Calculated properties

At the DFT-r2SCAN level, intermetallic NbPtAl (space group P6_3/mmc) shows a states at the Fermi level per eV per atom of its element (Nb 4d) of 1.00, a states at the Fermi level per eV per atom of its element (Pt 5d) of 0.26 and a states at the Fermi level per eV per atom of its element (Al 3p) of 0.34.

At the DFT-r2SCAN level, intermetallic Sr8IrGa2 (space group C2/m) shows a states at the Fermi level per eV per atom of its element (Sr 4d) of 0.74, a states at the Fermi level per eV per atom of its element (Ir 5d) of 0.23, a states at the Fermi level per eV per atom of its element (Ga 4s) of 0.019 and a states at the Fermi level per eV per atom of its element (Ga 4p) of 0.98.

At the DFT-r2SCAN level, intermetallic Pt2MnGa (space group P4/mmm) shows a states at the Fermi level per eV per atom of its element (Pt 5d) of 0.13, a states at the Fermi level per eV per atom of its element (Mn 3d) of 0.17, a states at the Fermi level per eV per atom of its element (Ga 4s) of 0.059 and a states at the Fermi level per eV per atom of its element (Ga 4p) of 0.18.